Computed values

Sc2SiO5 (space group Cmc21); MACE-MPA-0 (machine-learned potential); B0 118 GPa
CsI2 (space group C2/m, #12); MACE-MPA-0+D3(BJ) (machine-learned potential); minimum optical phonon frequency ω_min at the Γ point (imaginary modes negative) 18.32 cm-1
FeSiO4 (space group Cmcm); r2SCAN+U; atomic volume 10.5 Å3/atom
OsCoCe (space group Imma, #74); DFT (r2SCAN); CIELAB lightness 82; CIELAB a* 0.00; CIELAB yellow-blue coordinate b* 1; chroma C* 1
AlGeSe (space group R-3m, #166); r2SCAN+D4; sliding barrier ΔE_slide 1.22 meV/Å²; interlayer slip barrier (harder-to-shear interface if there are two) 1.22 meV/Å²
PtCa3 (space group Cmcm, #63); r2SCAN+rVV10; density of states at the Fermi level 0.45 per eV per atom
AlGaSrS4 (space group P4/nbm, #125), magnesium substituting for gallium (Mg_Ga); r2SCAN with HSE06 band edges (remark: further charges may be stable); emission FWHM at 300 K for electron capture in charge state 0 0.49 eV
TlCrP2O7 (space group P21/c), at 600 K; r2SCAN+U; phonon frequency at which cumulative κ_lat reaches 50% of the total 111 cm-1; phonon frequency at which cumulative κ_lat reaches 90% of the total 473 cm-1